Calculated properties

spin-polarised G0W0 from r2SCAN run on IrFeLa2O6 [P2_1/c], start: r²SCAN finished: G0W0 quasiparticle energy of the lowest unoccupied d level measured from E_C (r2SCAN start) = 0.00 eV